## Li₂Cd₂O₃ (space group R3̄m, no. 166), temperature: 300
r²SCAN results
lattice contribution to the c-axis thermal conductivity at 300 K from Boltzmann transport theory at the r2SCAN level: 4.27 W/(m K)

## ordered Mg₀.₅Zn₀.₅Br₂ (space group I4₁cd, no. 110), temperature: 300
r²SCAN results
lattice contribution to the c-axis thermal conductivity at 300 K from Boltzmann transport theory at the r2SCAN level: 0.32 W/(m K)

## lanthanum oxytelluride (space group I4/mmm, no. 139), temperature: 300
r²SCAN results
lattice contribution to the c-axis thermal conductivity at 300 K from Boltzmann transport theory at the r2SCAN level: 3.89 W/(m K)